First-principles data

Within r2SCAN meta-GGA, Co2La8N (C2/m, #12) is found to have a mean Bader atomic volume of lanthanum of 32.3 Å^3, a mean Bader atomic volume of cobalt of 25.5 Å^3 and a mean Bader atomic volume of nitrogen of 15.4 Å^3. Within r2SCAN meta-GGA, Rb2TlZrOF5 (I4mm) is found to have an electron DOS effective mass of 7.3 m_0, a 300 K effective density of conduction-band states N_C of 4.9e+20 cm^-3, an energy difference between the first and second conduction bands of 0.18 eV, an effective hole mass of 1.0 m_0, a m_dh* of 5.0 m_0 and an effective density of states for holes at room temperature of 2.8e+20 cm^-3. Within GGA-PBEsol, Ga2Ba3 (P4/mbm, #127) is found to have a mean density of states in a window of roughly ±0.4 eV centred on E_F of 1.238 states/eV per atom. Within HSE06 hybrid DFT, DyBO3 (C2/c) (remark: 4f levels left out) is found to have a calculated band gap E_g of 7.25 eV. NbSr2O4 (I4/mmm, #139) was studied in HSE06 hybrid DFT, where its calculated band gap E_g equals 0.00 eV. 1L-Bi2Se3/1L-phosphorene was studied in r2SCAN+rVV10 (remark: unreliable, as it has next to no gap), where its interfacial binding energy (E_b) equals 16.48 meV/Å^2, its vdW gap width equals 3.376 Å and its interfacial dipole equals 0.024 eV. In2CuSe3S (P1, #1) was studied in r2SCAN+rVV10, where its bulk modulus equals 40 GPa. Within r2SCAN meta-GGA, Bi2SrO4 (I41, #80) (remark: signs depend on the cell's orientation) is found to have an electronic EO coefficient r33^el of -0.78 pm/V, an electronic EO coefficient r41^el of 0.00 pm/V, an electronic EO coefficient r51^el of 0.19 pm/V and an electronic EO coefficient r13^el of 0.19 pm/V. Within HSE06 hybrid DFT, LaKO2 (R-3m, #166) is found to have an E (HSE06) of 99 GPa, a modulus of elasticity in shear of 39 GPa, a bulk modulus of 71 GPa and a θ_D of 360 K. Within r2SCAN meta-GGA, the (110) surface of MnAl6 (Cmcm) (ending in Al over 2 Al) is found to have an electron work function of 4.25 eV. Within r2SCAN meta-GGA, CuMgCa2 (Cmcm, #63) is found to have a calculated band gap E_g of 0.00 eV. Within r2SCAN+rVV10, BiIBr4 (C2/c) is found to have an I–Br nearest-neighbor distance of 2.72 Å and a Bi–Br nearest-neighbor distance of 2.82 Å. Zn4Au2Ba3 (C2/m, #12) was studied in r2SCAN meta-GGA, where its second-order elastic constant C11 equals 48.2 GPa, its second-order elastic constant C12 equals 33.6 GPa, its second-order elastic constant C13 equals 31.1 GPa, its second-order elastic constant C22 equals 64.7 GPa, its second-order elastic constant C23 equals 34.5 GPa and its second-order elastic constant C33 equals 52.9 GPa. Within r2SCAN meta-GGA, AuRu2Y4 (R-3m, #166) is found to have a density of states at the Fermi level of 0.50 per eV per atom. Within r2SCAN meta-GGA, VLiRb2O4 (Cmc21, #36) is found to have a powder SHG coefficient of 1.61 pm/V, a maximum SHG coefficient d for parallel pump and harmonic polarizations of 2.67 pm/V and a Miller's rule coefficient Δ of 0.293 pm/V. Within PET-OMat-S (machine-learned potential), B2Ga2Al3P7 (R3m, #160) (on the lattice of B2Ga2Al3As7) is found to have a softest optical mode frequency at q = 0 (negative if unstable) of 52.90 cm-1. KNb3O6(TeO3)2 (Pbcm) was studied in r2SCAN meta-GGA, where its convex hull distance ΔE_hull equals 0.0 meV/atom, its E_coh per atom equals 5.55 eV/atom, its theoretical density equals 4.84 g cm⁻³ and its formation energy E_f calculated with spin–orbit coupling (SOC) equals -2.275 eV/atom. Al6Mn2YLa (Fm-3m, #225) was studied in HSE06 hybrid DFT, where its mean density of states in a window of roughly ±0.4 eV centred on E_F equals 0.253 states/eV per atom. Within r2SCAN meta-GGA, TiCrMgS4 (Imma, #74) is found to have a Mg–S nearest-neighbor distance of 2.42 Å, a Cr–S nearest-neighbor distance of 2.44 Å and a Ti–S nearest-neighbor distance of 2.48 Å. ZnCdSe2 (R3m, #160) was studied in r2SCAN+rVV10, where its convex hull distance ΔE_hull equals 27 meV/atom, its E_coh per atom equals 2.85 eV/atom and its theoretical density equals 5.51 g cm⁻³. InZnYS3 (Cmcm, #63) was studied in r2SCAN meta-GGA, where its 4d orbital population per Y atom (occupied states) equals 1.8, its 3d orbital population per Zn atom (occupied states) equals 10, its mean energy of the filled zinc 3d states measured from the valence band edge equals -7.01 eV, its 5s orbital population per In atom (occupied states) equals 1.9, its mean energy of the filled indium 5s states measured from the valence band edge equals -2.86 eV and its 5p orbital population per In atom (occupied states) equals 0.8. Within PET-OMat-S (machine-learned potential), Pd8Pt4Zr3Hf (I4/mmm, #139) (remark: without LO-TO splitting) is found to have an ω_max(Γ) of 196 cm-1. Within r2SCAN meta-GGA, MgRu5Al6 (Immm) is found to have a CIE L* of 76, an a* of 2, a CIE b* of 5 and a C* (CIELAB color) of 5. Within r2SCAN+rVV10, C3H7BaN3O3S3 (P21/c, #14) is found to have a formation enthalpy of -0.73 eV/atom.